[r2SCAN meta-GGA] Al5As4Bi in I-4: cell volume V (Z = 2) = 488.6 Å³